DFT results

At the r2SCAN meta-GGA level, CMn3Si (Cmcm) shows an interband contribution to ε_2 at 0.5 eV of 44, an interband contribution to ε_2 at 0.75 eV of 37, an interband contribution to ε_2 at 1 eV of 30, an interband contribution to ε_2 at 1.25 eV of 27, an interband contribution to ε_2 at 1.5 eV of 27 and an interband contribution to ε_2 at 2 eV of 19.
At the r2SCAN meta-GGA level, Pt9Sn2Ta (P4/mmm) shows an interband contribution to ε_2 at 0.5 eV of 24, an interband contribution to ε_2 at 0.75 eV of 24, an interband contribution to ε_2 at 1 eV of 23, an interband contribution to ε_2 at 1.25 eV of 33, an interband contribution to ε_2 at 1.5 eV of 29 and an interband contribution to ε_2 at 2 eV of 35.
At the r2SCAN meta-GGA level, FeMn2Si (F-43m) shows an interband contribution to ε_2 at 3 eV of 25 and an interband contribution to ε_2 at 5 eV of 9.8.
According to r2SCAN meta-GGA, Pd5ZnP (P4/mmm) has an interband contribution to ε_2 at 0.5 eV of 37, an interband contribution to ε_2 at 0.75 eV of 29, an interband contribution to ε_2 at 1 eV of 34, an interband contribution to ε_2 at 1.25 eV of 33, an interband contribution to ε_2 at 1.5 eV of 30 and an interband contribution to ε_2 at 2 eV of 24.
According to r2SCAN meta-GGA, Ga2IrZr2 (P4/mbm) has an interband contribution to ε_2 at 0.5 eV of 32, an interband contribution to ε_2 at 0.75 eV of 29, an interband contribution to ε_2 at 1 eV of 25, an interband contribution to ε_2 at 1.25 eV of 21, an interband contribution to ε_2 at 1.5 eV of 23 and an interband contribution to ε_2 at 2 eV of 18.
According to r2SCAN meta-GGA, Al2NbZn (I-4m2) has an interband contribution to ε_2 at 0.5 eV of 16, an interband contribution to ε_2 at 0.75 eV of 18, an interband contribution to ε_2 at 1 eV of 24, an interband contribution to ε_2 at 1.25 eV of 17, an interband contribution to ε_2 at 1.5 eV of 8.5 and an interband contribution to ε_2 at 2 eV of 15.
At the r²SCAN+rVV10 level, Cl5La4Ru (C2/m) shows an interband contribution to ε_2 at 0.5 eV of 3.1, an interband contribution to ε_2 at 0.75 eV of 2.7, an interband contribution to ε_2 at 1 eV of 7.4, an interband contribution to ε_2 at 1.25 eV of 4.2, an interband contribution to ε_2 at 1.5 eV of 3.5 and an interband contribution to ε_2 at 2 eV of 3.6.
According to r²SCAN+rVV10, Ag4Ba3Bi4 (Immm) has an interband contribution to ε_2 at 0.5 eV of 6.3, an interband contribution to ε_2 at 0.75 eV of 7.2, an interband contribution to ε_2 at 1 eV of 12, an interband contribution to ε_2 at 1.25 eV of 11, an interband contribution to ε_2 at 1.5 eV of 11 and an interband contribution to ε_2 at 2 eV of 20.
According to r2SCAN meta-GGA, Au8GaSb2 (C2/m) has an interband contribution to ε_2 at 3 eV of 10 and an interband contribution to ε_2 at 5 eV of 4.9.
According to r2SCAN meta-GGA, In5Ni2Sr (Immm) has an interband contribution to ε_2 at 3 eV of 16 and an interband contribution to ε_2 at 5 eV of 6.2.
According to r2SCAN meta-GGA, Ga2MgRh2Sr (P-3m1) has an interband contribution to ε_2 at 0.5 eV of 53, an interband contribution to ε_2 at 0.75 eV of 43, an interband contribution to ε_2 at 1 eV of 31, an interband contribution to ε_2 at 1.25 eV of 28, an interband contribution to ε_2 at 1.5 eV of 18 and an interband contribution to ε_2 at 2 eV of 15.
At the r2SCAN meta-GGA level, ordered ScGa1.5Al0.5 (Fmmm) shows an interband contribution to ε_2 at 0.5 eV of 19, an interband contribution to ε_2 at 0.75 eV of 25, an interband contribution to ε_2 at 1 eV of 31, an interband contribution to ε_2 at 1.25 eV of 31, an interband contribution to ε_2 at 1.5 eV of 27 and an interband contribution to ε_2 at 2 eV of 21.